{"compound": "La3Tl3S3TeSe2", "space_group": "Cm", "method": "r2SCAN", "minimum distance from S to its nearest neighbors [Å]": 2.855, "longest S bond length in the first coordination shell [Å]": 2.898}
{"compound": "Cu4PbSiS4Se2", "space_group": "Cm", "method": "r2SCAN", "minimum distance from S to its nearest neighbors [Å]": 2.160, "longest S bond length in the first coordination shell [Å]": 2.371}